Task: estimate the r²SCAN result for a neutral Cu monovacancy (VCu) (site 3 of 5) in SrMgCu₁₀ in Pmmm, no. 47 (24-atom cell).
Answer: density of electronic states g(E) within roughly 0.4 eV on either side of the Fermi level 0.325 states/eV per atom

Task: estimate the optB86b-vdW result for Sr₃Hf₃Sb₂P₄ in P1̄, no. 2.
Answer: density of electronic states g(E) within roughly 0.4 eV on either side of the Fermi level 0.224 states/eV per atom

Q: What does GGA-PBEsol give for a neutral Zr monovacancy (VZr) (site 1 of 2) in ZrCuGa in P6̄m2, no. 187 (36-atom cell)?
A: The density of electronic states g(E) within roughly 0.4 eV on either side of the Fermi level is 0.584 states/eV per atom.

Task: estimate the OFR2 result for ScAuCd in P4/mmm, no. 123.
Answer: density of electronic states g(E) within roughly 0.4 eV on either side of the Fermi level 0.499 states/eV per atom

Q: What does SOGGA give for a neutral Pd monovacancy (VPd) (next to 4 La and 8 Pd) in LaPd₆Te₂ in Cm, no. 8 (36-atom cell)?
A: The density of electronic states g(E) within roughly 0.4 eV on either side of the Fermi level is 0.519 states/eV per atom.

Task: estimate the r²SCAN+rVV10 result for V₅Cr₃ in R32, no. 155.
Answer: density of electronic states g(E) within roughly 0.4 eV on either side of the Fermi level 1.077 states/eV per atom and ΔH_mix from the Pm3̄n end members Cr and V -5.529 meV/atom

Q: What does GGA-PBEsol give for InCrFBr2 in P4/mmm?
A: The density of electronic states g(E) within roughly 0.4 eV on either side of the Fermi level is 0.174 states/eV per atom, the near-EF spin polarization is 97.54 %, the modulus of rigidity (Hill average) is 21.63 GPa, the isotropic Young's modulus in the Voigt–Reuss–Hill (VRH) scheme is 56.38 GPa, the elastic tensor component C11 is 79.54 GPa and the elastic tensor component C12 is 23.22 GPa.

Q: What does r²SCAN give for HfZr₂TiN₄ in I4̄m2, no. 119?
A: The density of electronic states g(E) within roughly 0.4 eV on either side of the Fermi level is 0.390 states/eV per atom.

Q: What does HISS give for a neutral Ni-on-P antisite defect (NiP) in Ba₂NiP in R3m, no. 160 (28-atom cell)?
A: The density of electronic states g(E) within roughly 0.4 eV on either side of the Fermi level is 0.421 states/eV per atom.

Q: What does r²SCAN give for Sb substituting for Zr (SbZr) (6-fold site) in hexagonal zirconium monoxide (5.56% Sb)?
A: The density of electronic states g(E) within roughly 0.4 eV on either side of the Fermi level is 0.106 states/eV per atom.

Task: estimate the HSE12s result for CrPS2 in C2/m.
Answer: density of electronic states g(E) within roughly 0.4 eV on either side of the Fermi level 0.195 states/eV per atom and maximum atom-resolved spin moment 2.948 μB

Task: estimate the r²SCAN result for CGe₂Pb₄Si in I4̄2m, no. 121.
Answer: density of electronic states g(E) within roughly 0.4 eV on either side of the Fermi level 0.155 states/eV per atom, highest Gamma-point phonon wavenumber of the calculated cell 446.4 1/cm and E_mix (ref. CGe₂Si₅ and CGe₂Pb₅, both I4̄2m) 158.4 meV/atom

Q: What does r²SCAN give for HfZrCo₂B₆ in C2/m, no. 12 (on the lattice of HfTiCo2B6)?
A: The density of electronic states g(E) within roughly 0.4 eV on either side of the Fermi level is 0.195 states/eV per atom.

Q: What does r²SCAN+rVV10 give for Sc6Tl2InS3 in C2/m?
A: The density of electronic states g(E) within roughly 0.4 eV on either side of the Fermi level is 0.468 states/eV per atom.

Q: What does HISS give for ZrFe4Si2 in P42/mnm?
A: The density of electronic states g(E) within roughly 0.4 eV on either side of the Fermi level is 0.332 states/eV per atom, the near-EF spin polarization is -21.49 % and the maximum atom-resolved spin moment is 3.089 μB.

Task: estimate the r²SCAN result for La₁₈Ir₃CoNi₂ in P1̄, no. 2.
Answer: density of electronic states g(E) within roughly 0.4 eV on either side of the Fermi level 1.177 states/eV per atom and E_mix (ref. La₆IrCo and La₆IrNi, both R3̄) -0.327 meV/atom